Calculated properties

PBEsol run on ZrBi2PbO6 (Pmm2) finished: unit cell volume = 172.1 Å³, number of formula units Z = 1, volume per atom = 17.21 Å³
r²SCAN run on MnPd5Sn3 (P63/mcm) finished: unit cell volume (Z = 2) = 305.3 Å³, volume per atom = 16.96 Å³
r2SCAN+rVV10 run on In2CaAs (Amm2) finished: unit cell volume (8 atoms) = 205.8 Å³
LDA run on Cr (Im-3m) finished: unit cell volume = 21.71 Å³, number of atoms in the cell = 2
r²SCAN run on Al2Cu2SeS3 (C2) finished: unit cell volume = 305.9 Å³, number of formula units Z = 2, volume per atom = 19.12 Å³
PET-MAD-S 1.6 (machine-learned potential) run on Cs2PoI6 (Fm-3m) finished: unit cell volume = 1707 Å³, number of atoms in the cell = 36, volume per atom = 47.42 Å³
r2SCAN+rVV10 run on Ag2Tl2GeTe4 (Ibam) finished: unit cell volume (Z = 4) = 1103 Å³, volume per atom = 30.64 Å³
HSE06 run on LuLiSTe (P3m1) finished: unit cell volume (Z = 1) = 102.5 Å³